First-principles data

r2SCAN run on Ti2Rh3Sn2 [R3m] finished: d(log moment)/d(log volume) = 0.14, incompressibility K = 171 GPa
r2SCAN run on Ag2MnGaS4 [I-4] finished: d(log moment)/d(log volume) = 0.56, incompressibility K = 65.8 GPa
r2SCAN run on GdAuAs₂ (gadolinium gold arsenide) [Pnma] finished: d(log moment)/d(log volume) = 0.03, incompressibility K = 75.0 GPa
r2SCAN run on Y₄CoIn intermetallic [F4̄3m] finished: d(log moment)/d(log volume) = 5.52, incompressibility K = 53.4 GPa
r2SCAN run on CoNi₂ intermetallic [C2/c] finished: d(log moment)/d(log volume) = 0.47, incompressibility K = 220 GPa
r2SCAN+U run on CoPt₂O₆ (cobalt platinum oxide) [P3̄1m] finished: d(log moment)/d(log volume) = 0.02, incompressibility K = 150 GPa
r2SCAN run on Co2Zn11 [I-43m] finished: d(log moment)/d(log volume) = 3.08, incompressibility K = 112 GPa
r2SCAN run on LuMnSi (lutetium manganese silicide) [Pnma] finished: d(log moment)/d(log volume) = 0.78, incompressibility K = 91.3 GPa
r2SCAN run on BaNiRuAs₂ (barium nickel ruthenium arsenide) [I4̄m2] finished: d(log moment)/d(log volume) = 9.90, incompressibility K = 72.4 GPa